SevenNet-0 (machine-learned potential) run on anti-NiAs-type niobium(III) nitride finished: cell volume V (Z = 2) = 43.81 Å³
HSE06+D3 run on Ca2AsPS6 (R3, No. 146) finished: cell volume V (hexagonal axes, Z = 3) = 752.6 Å³
r²SCAN run on NiMn3C (Pm-3m, No. 221) finished: unit cell volume = 58.95 Å³, number of formula units Z = 1
vdW-DF3-opt2 run on AlPt2Ti (P4/mmm, No. 123) finished: volume of the unit cell = 59.38 Å³, number of atoms in the cell = 4
r2SCAN+rVV10 run on PtMg2Te (R-3m, No. 166) finished: cell volume V (hexagonal axes, Z = 3) = 263.8 Å³
r²SCAN run on Zn2CuSc3 (Cmmm, No. 65) finished: unit cell volume = 215.6 Å³, number of atoms in the cell = 12
PBE+D3 run on YInO3 (P63cm) finished: cell volume = 423.6 Å³, number of atoms in the cell = 30, volume per atom = 14.12 Å³
r²SCAN run on CdNd4S5F4 (P4/nmm, No. 129) finished: volume of the conventional unit cell (56 atoms) = 1030 Å³
DFT-LDA run on Sb2RhCoO6 (P4mm, No. 99) finished: volume of the conventional unit cell = 112.9 Å³, number of atoms in the cell = 10
GGA-PBEsol run on CsRbPtI6 (F-43m) finished: volume of the unit cell (36 atoms) = 1413 Å³
r²SCAN run on Al4Co5 (I4/mmm) finished: unit cell volume = 216.1 Å³, number of atoms in the cell = 18
r²SCAN run on Nb2CsO4 (Pmc21, No. 26) finished: unit cell volume = 226.9 Å³, number of atoms in the cell = 14
PET-OMat-S (machine-learned potential) run on Al2ScIn3N6 (P31m, No. 157) finished: unit-cell volume (Z = 1) = 166.3 Å³
revPBE run on W2BiErO9 (Pnma, No. 62) finished: conventional cell volume (52 atoms) = 748.3 Å³
r²SCAN run on V5WO12 (Cmmm) finished: unit cell volume (36 atoms) = 364.3 Å³
r2SCAN+U run on Cr5Cs12O16F7 (C2, No. 5) finished: conventional cell volume = 1766 Å³, number of atoms in the cell = 80, volume per atom = 22.08 Å³